With DFT (r2SCAN), we obtain for Fe6Al5Ge (P2/m) a shear elastic modulus of 76 GPa.
Calculations on magnetoplumbite-type strontium hexagallate with DFT (r2SCAN) yield a shear elastic modulus of 85.2 GPa, a Young's modulus E of 224 GPa, a transverse contraction ratio of 0.31, a ρ of 6.15 g/cm^3, a B of 195 GPa and a universal anisotropy of 0.19.
With DFT (r2SCAN), we obtain for Ca2La2Ru (P4/mmm) a shear elastic modulus of 17.2 GPa, a Young's modulus E of 44.5 GPa, a transverse contraction ratio of 0.30, a ρ of 4.27 g/cm^3, a B of 35.5 GPa and a universal anisotropy of 0.39.
Calculations on Sr2Cu (C2/m) with r²SCAN+rVV10 yield a shear elastic modulus of 10.4 GPa, a Young's modulus E of 25.8 GPa, a transverse contraction ratio of 0.24, a ρ of 3.49 g/cm^3, a B of 15.8 GPa and a universal anisotropy of 0.75.
Calculations on PtLi$_3$Ge$_2$ (No. 141) with DFT-PBEsol yield a shear elastic modulus of 34 GPa and a Young's modulus E of 89 GPa.
With DFT (r2SCAN), we obtain for PdCrP (No. 189) a shear elastic modulus of 55.8 GPa, a Young's modulus E of 149 GPa, a transverse contraction ratio of 0.34, a ρ of 7.39 g/cm^3, a B of 151 GPa and a universal anisotropy of 0.25.
Calculations on ScRbF$_3$ (No. 166) with DFT (r2SCAN) yield a shear elastic modulus of 29 GPa and a Young's modulus E of 77 GPa.
With DFT-PBEsol, we obtain for Ti4SiN3 (P63/mmc) a shear elastic modulus of 150 GPa and a Young's modulus E of 371 GPa.
With r²SCAN+rVV10, we obtain for AsS5F (P1) a shear elastic modulus of 9.2 GPa, a Young's modulus E of 24.0 GPa, a transverse contraction ratio of 0.30, a ρ of 2.65 g/cm^3, a B of 15.4 GPa and a universal anisotropy of 6.1.
Calculations on LaSr$_3$AsTe$_2$Se (No. 160) with r²SCAN+rVV10 yield a shear elastic modulus of 29 GPa and a Young's modulus E of 71 GPa.
With r²SCAN+rVV10, we obtain for Sn$_4$AgSe$_8$ (No. 166) a shear elastic modulus of 24 GPa and a Young's modulus E of 60 GPa.
With DFT (r2SCAN), we obtain for RuMnSrAs$_2$ (No. 119) a shear elastic modulus of 33.6 GPa, a Young's modulus E of 87.6 GPa, a transverse contraction ratio of 0.30, a ρ of 6.52 g/cm^3, a B of 72.2 GPa and a universal anisotropy of 0.52.
With r²SCAN+rVV10, we obtain for Cd$_3$Cs$_2$Te$_4$ (No. 72) a shear elastic modulus of 10 GPa and a Young's modulus E of 26 GPa.
Calculations on PtPd$_4$Nb (No. 65) with DFT (r2SCAN) yield a shear elastic modulus of 80.7 GPa, a Young's modulus E of 214 GPa, a transverse contraction ratio of 0.33, a ρ of 12.9 g/cm^3, a B of 206 GPa and a universal anisotropy of 0.38.
Calculations on nickel stannate (No. 161) with r²SCAN+U yield a shear elastic modulus of 93 GPa and a Young's modulus E of 241 GPa.
Calculations on α-NiK$_3$O$_2$ with DFT (r2SCAN) yield a shear elastic modulus of 13.4 GPa, a Young's modulus E of 34.4 GPa, a transverse contraction ratio of 0.29, a ρ of 2.77 g/cm^3, a B of 25.1 GPa and a universal anisotropy of 1.0.
Calculations on Fe$_3$TiHf$_2$ (No. 123) with DFT (r2SCAN) yield a shear elastic modulus of 88.8 GPa, a Young's modulus E of 223 GPa, a transverse contraction ratio of 0.26, a ρ of 10.9 g/cm^3, a B of 151 GPa and a universal anisotropy of 0.24.
With DFT (r2SCAN), we obtain for Sr2Ru3O8 (C2/m) a shear elastic modulus of 30 GPa and a Young's modulus E of 85 GPa.
Calculations on BiIn3Te4 (Immm) with r²SCAN+rVV10 yield a shear elastic modulus of 14.3 GPa, a Young's modulus E of 38.9 GPa, a transverse contraction ratio of 0.36, a ρ of 7.13 g/cm^3, a B of 46.7 GPa and a universal anisotropy of 0.70.
Calculations on Hf$_5$Sc (No. 189) with DFT (r2SCAN) yield a shear elastic modulus of 61 GPa and a Young's modulus E of 153 GPa.
Calculations on PtNi$_4$Y (No. 65) with DFT (r2SCAN) yield a shear elastic modulus of 80.5 GPa, a Young's modulus E of 209 GPa, a transverse contraction ratio of 0.30, a ρ of 10.1 g/cm^3, a B of 174 GPa and a universal anisotropy of 0.12.
Calculations on epsilon-Ti2N (P42/mnm) with r²SCAN+rVV10 yield a shear elastic modulus of 123 GPa and a Young's modulus E of 312 GPa.
With DFT (r2SCAN), we obtain for BaGa2Se4 (Cccm) a shear elastic modulus of 17 GPa and a Young's modulus E of 43 GPa.
Calculations on IrCo$_2$ScB (No. 123) with DFT (r2SCAN) yield a shear elastic modulus of 92.6 GPa, a Young's modulus E of 236 GPa, a transverse contraction ratio of 0.27, a ρ of 9.71 g/cm^3, a B of 173 GPa and a universal anisotropy of 0.75.
Calculations on ZnAl2S4 (I-42m) with DFT (r2SCAN) yield a shear elastic modulus of 31.4 GPa, a Young's modulus E of 78.7 GPa, a transverse contraction ratio of 0.25, a ρ of 2.84 g/cm^3, a B of 52.9 GPa and a universal anisotropy of 1.2. In experiments on ZnAl2S4 (wurtzite, P63mc), the density is 2.63 g/cm³ (prepared at 1100 C, pycnometry).
Calculations on Ga$_2$BeO$_4$ (No. 11) with DFT (r2SCAN) yield a shear elastic modulus of 53 GPa and a Young's modulus E of 144 GPa.
With r²SCAN+U, we obtain for brackebuschite (Pb$_2$MnV$_2$O$_9$H) a shear elastic modulus of 30.9 GPa, a Young's modulus E of 80.9 GPa, a transverse contraction ratio of 0.31, a ρ of 6.12 g/cm^3, a B of 68.6 GPa and a universal anisotropy of 0.85.
With DFT (r2SCAN), we obtain for RuNiLa (No. 74) a shear elastic modulus of 30.8 GPa, a Young's modulus E of 85.5 GPa, a transverse contraction ratio of 0.39, a ρ of 9.42 g/cm^3, a B of 125 GPa and a universal anisotropy of 0.42.
Calculations on Ga$_4$YLi (No. 187) with DFT (r2SCAN) yield a shear elastic modulus of 55.1 GPa, a Young's modulus E of 130 GPa, a transverse contraction ratio of 0.18, a ρ of 5.63 g/cm^3, a B of 67.5 GPa and a universal anisotropy of 0.06.
With DFT (r2SCAN), we obtain for SnMg$_6$Ca$_3$GeSi$_3$ (No. 99) a shear elastic modulus of 37 GPa and a Young's modulus E of 90 GPa.
Calculations on PtBa$_2$ (No. 166) with r²SCAN+rVV10 yield a shear elastic modulus of 6.6 GPa, a Young's modulus E of 17.2 GPa, a transverse contraction ratio of 0.32, a ρ of 5.86 g/cm^3, a B of 14.0 GPa and a universal anisotropy of 2.1.
With r²SCAN+U, we obtain for HfTi3O8 (P-4m2) a shear elastic modulus of 53 GPa and a Young's modulus E of 146 GPa.